Simulation summary

Calculations on Sr3Fe3N5 (space group P-1) with DFT-r2SCAN yield a Curie–Weiss temperature of -2700 K.